Calculated properties

Ti3N2 [R-3c]
functional: r²SCAN
(ρλ)_max (worst transport axis): 22.6 ×10⁻¹⁶ Ω m²

YTiGe4 [Amm2]
functional: r²SCAN
(ρλ)_max (worst transport axis): 61.0 ×10⁻¹⁶ Ω m²